According to PET-OMat-S (machine-learned potential), Sc2FeCoRh2 (C2/m) has a volume of the conventional unit cell (Z = 2) of 183.9 Å³ and a volume per atom of 15.33 Å³.
According to GGA-PBE, Zn2HfSnO6 (R3) has a volume of the conventional unit cell (hexagonal axes) of 354.6 Å³ and a number of formula units Z of 3.
According to DFT-LDA, Cd6ZnS7 (I-4m2) has a volume of the conventional unit cell (28 atoms) of 650.1 Å³ and a volume per atom of 23.22 Å³.
According to PET-OMat-S (machine-learned potential), Fe2NiPb (F-43m) has a volume of the conventional unit cell of 230.8 Å³ and a number of atoms in the cell of 16.
According to DFT-LDA, CsRbNaYCl6 (F-43m) has a volume of the conventional unit cell (40 atoms) of 1108 Å³.
According to GGA-PBEsol, ilmenite (FeTiO3) has a volume of the conventional unit cell (hexagonal axes, 30 atoms) of 305.2 Å³ and a volume per atom of 10.17 Å³.
At the PET-MAD-S 1.6 (machine-learned potential) level, Ca2SnS3 (P-3m1) shows a volume of the conventional unit cell of 143.6 Å³ and a number of atoms in the cell of 6.
According to GGA-PBEsol, Nb2AsP (Pc) has a volume of the conventional unit cell (8 atoms) of 130.8 Å³ and a volume per atom of 16.35 Å³.
According to HISS, NbCr2C2 (R-3m) (remark: doubtful: the cell isn't fully relaxed) has a volume of the conventional unit cell (hexagonal axes, 15 atoms) of 151.8 Å³.
According to r2SCAN+rVV10, TlMgIBr2 (Pnma) has a volume of the conventional unit cell of 605.4 Å³, a number of formula units Z of 4 and a volume per atom of 30.27 Å³.
At the GFN1-xTB (tight binding) level, SiGe (Pm) shows a volume of the conventional unit cell of 277.2 Å³, a number of formula units Z of 6 and a volume per atom of 23.10 Å³.
According to r²SCAN, NpB2 (P6/mmm) has a volume of the conventional unit cell of 34.71 Å³, a number of atoms in the cell of 3 and a volume per atom of 11.57 Å³.